Computed values

Task: estimate the r2SCAN with hybrid band edges result for amorphous Si0.8Zr0.2O2 on Si (remark: a learned potential made the glass; this method failed its lab check).
Answer: conduction-band offset (Si0.8Zr0.2O2 minus Si) 2.382 eV and valence-band offset (Si minus Si0.8Zr0.2O2) 5.482 eV

Task: estimate the r2SCAN+rVV10 with HSE06 band edges result for the MoC (11-20)/Nb2O5 (100) interface (remark: this method failed a lab check: a barrier's change between two metals on one substrate).
Answer: Ec − EF at the interface 0.26 eV and EF − Ev at the interface 3.85 eV

Q: What does r2SCAN+rVV10 with HSE06 band edges give for the YAg (100)/GaAs (100) interface (remark: this method failed a lab check: a barrier's change between two metals on one substrate)?
A: The Ec − EF at the interface is 0.81 eV and the EF − Ev at the interface is 0.50 eV.

Q: What does r2SCAN with HSE06 band edges give for Ti3Pt5 on 6H-SiC(0001) (remark: this method failed its lab check)?
A: The Ec − EF at the interface is 1.26 eV and the EF − Ev at the interface is 1.64 eV.

Q: What does r2SCAN+rVV10 with HSE06 band edges give for the V8N (210)/MgF2 (110) interface (remark: this method failed a lab check: a barrier's change between two metals on one substrate)?
A: The Ec − EF at the interface is 2.23 eV and the EF − Ev at the interface is 7.40 eV.

Q: What does r2SCAN+rVV10 with HSE06 band edges give for the Ta2Se (001)/YN (100) interface (remark: this method failed a lab check: a barrier's change between two metals on one substrate)?
A: The Ec − EF at the interface is 0.57 eV and the EF − Ev at the interface is 0.50 eV.

Q: What does DFT (r2SCAN) give for TiSi(111)/Si(001) contact with C dopant atoms on interfacial Si sites (1.12×10¹⁴ per cm²) (remark: another sort of site lies lower; an idealized interface; this method failed its lab check)?
A: The electron Schottky barrier height is 0.39 eV and the barrier height for hole injection from the contact is 0.39 eV.

Task: estimate the r2SCAN+rVV10 with HSE06 band edges result for the LaCu2 (0001)/YOF (0001) interface (remark: this method failed a lab check: a barrier's change between two metals on one substrate).
Answer: Ec − EF at the interface 2.80 eV and EF − Ev at the interface 3.86 eV

Q: What does r2SCAN+rVV10 with HSE06 band edges give for Pt (111) deposited on LiCl (001) (rock salt structure)?
A: The Ec − EF at the interface is 4.76 eV.

Task: estimate the r2SCAN+rVV10 with HSE06 band edges result for the Hf3Te2 (001)/NdNbO4 (110) interface (remark: this method failed a lab check: a barrier's change between two metals on one substrate; 4f levels left out).
Answer: Ec − EF at the interface 3.35 eV and EF − Ev at the interface 1.84 eV

Task: estimate the r2SCAN+rVV10 with HSE06 band edges result for the Au (111)/Bi2Sn2O7 (110) interface (remark: this method failed a lab check: a barrier's change between two metals on one substrate).
Answer: Ec − EF at the interface 1.11 eV and EF − Ev at the interface 2.40 eV

Task: estimate the r2SCAN with HSE06 band edges result for Lu5Si3 on a Ge (100) substrate.
Answer: Ec − EF at the interface 0.246 eV and EF − Ev at the interface 0.407 eV

Q: What does r2SCAN+rVV10 with HSE06 band edges give for ML TiS3 contacted by Cu (111) (remark: the sheet didn't stay whole; this method failed a lab check: a barrier's change between two contacts, against spectra)?
A: The Ec − EF at the interface is 0.267 eV and the EF − Ev at the interface is 0.848 eV.

Q: What does r2SCAN+rVV10 with HSE06 band edges give for Pd (001) deposited on Ta3N5 (110) (pseudobrookite structure)?
A: The Ec − EF at the interface is 0.80 eV.

Task: estimate the r2SCAN+rVV10 with HSE06 band edges result for Ir (111) deposited on ZnGa2O4 (001) (spinel structure).
Answer: Ec − EF at the interface 1.41 eV

Task: estimate the r2SCAN+rVV10 with HSE06 band edges result for Ag (001) deposited on BaSO4 (001) (baryte structure).
Answer: Ec − EF at the interface 3.79 eV